With r2SCAN meta-GGA, we obtain for tetragonal Au5Zn4Sn (space group P4/mmm) a permittivity at 633 nm (ε1) of -29 and a permittivity at 633 nm (ε2) of 24.